GeSSb4Te6 [P-3m1] by r²SCAN+rVV10 => bulk modulus K 34 GPa